Simulation summary

| compound | space group | method | result |
|---|---|---|---|
| monoclinic LuNbS4 | P2/c | DFT-PBEsol | volume of the unit cell 244.4 Å³; number of formula units Z 2 |
| monoclinic Zr3N4 | C2/m | DFT (r2SCAN) | volume of the unit cell (14 atoms) 190.3 Å³ |